{"compound": "LiBaBiSe3", "space_group": "No. 11", "method": "r2SCAN+rVV10 shifted to the HSE06 gap", "theoretical optical absorption onset relative to Eg [eV]": 0.24, "lowest photon energy with direct absorption coefficient α_dir ≥ 10 μm⁻¹ [eV]": 2.81, "coefficient of direct absorption for 589 nm light [per μm]": 0.26, "ideal solar cell efficiency for a 0.5 μm thick absorber with direct absorption only [%]": 16.1}
{"compound": "NaScAt4", "space_group": "No. 10", "method": "r2SCAN shifted to the HSE06 gap with spin–orbit coupling", "theoretical optical absorption onset relative to Eg [eV]": 0.08, "lowest photon energy with direct absorption coefficient α_dir ≥ 10 μm⁻¹ [eV]": 2.50, "coefficient of direct absorption for 589 nm light [per μm]": 1.6, "ideal solar cell efficiency for a 0.5 μm thick absorber with direct absorption only [%]": 29.1}
{"compound": "La3Al2MoO9", "space_group": "No. 164", "method": "r2SCAN+U shifted to the HSE06 gap", "theoretical optical absorption onset relative to Eg [eV]": 0.64, "lowest photon energy with direct absorption coefficient α_dir ≥ 10 μm⁻¹ [eV]": 2.84, "coefficient of direct absorption for 589 nm light [per μm]": 0.029, "ideal solar cell efficiency for a 0.5 μm thick absorber with direct absorption only [%]": 11.4}
{"compound": "K2Na4BiSb", "space_group": "No. 187", "method": "r2SCAN shifted to the HSE06 gap with spin–orbit coupling", "theoretical optical absorption onset relative to Eg [eV]": 0.16, "lowest photon energy with direct absorption coefficient α_dir ≥ 10 μm⁻¹ [eV]": 1.58, "coefficient of direct absorption for 589 nm light [per μm]": 27, "ideal solar cell efficiency for a 0.5 μm thick absorber with direct absorption only [%]": 0.6}
{"compound": "Cs3AcU2Se6", "space_group": "No. 12", "method": "r2SCAN+rVV10 shifted to the HSE06 gap", "theoretical optical absorption onset relative to Eg [eV]": 0.01, "lowest photon energy with direct absorption coefficient α_dir ≥ 10 μm⁻¹ [eV]": 1.49, "coefficient of direct absorption for 589 nm light [per μm]": 6.1, "ideal solar cell efficiency for a 0.5 μm thick absorber with direct absorption only [%]": 32.0}
{"compound": "Ag5(PO4)Se", "space_group": "No. 129", "method": "r2SCAN shifted to the HSE06 gap", "theoretical optical absorption onset relative to Eg [eV]": 0.37, "lowest photon energy with direct absorption coefficient α_dir ≥ 10 μm⁻¹ [eV]": 2.77, "coefficient of direct absorption for 589 nm light [per μm]": 4.1, "ideal solar cell efficiency for a 0.5 μm thick absorber with direct absorption only [%]": 20.5}
{"compound": "Y2Ag3BiSe6", "space_group": "No. 12", "method": "r2SCAN shifted to the HSE06 gap with spin–orbit coupling", "theoretical optical absorption onset relative to Eg [eV]": 0.37, "lowest photon energy with direct absorption coefficient α_dir ≥ 10 μm⁻¹ [eV]": 1.86, "coefficient of direct absorption for 589 nm light [per μm]": 27, "ideal solar cell efficiency for a 0.5 μm thick absorber with direct absorption only [%]": 22.0}
{"compound": "Na2CuHgBr6", "space_group": "P1", "method": "r2SCAN+rVV10 shifted to the HSE06 gap", "theoretical optical absorption onset relative to Eg [eV]": 0.06, "coefficient of direct absorption for 589 nm light [per μm]": 9.6, "ideal solar cell efficiency for a 0.5 μm thick absorber with direct absorption only [%]": 18.1}